Formula & Space group & System & Functional & Sn isomer shift relative to CaSnO$_{3}$ or SnO$_{2}$ [mm/s] & Quadrupole splitting (QS) at the Sn site [mm/s] & V$_{zz}$ at the Sn nucleus [×10²¹ V/m²] & Electric field gradient asymmetry η at the tin nucleus \\
\hline
InGa$_{3}$Sn & No. 2 & 119Sn Mössbauer spectrum & DFT (r2SCAN) & 2.55 & 0.70 & -8.24 & 0.33 \\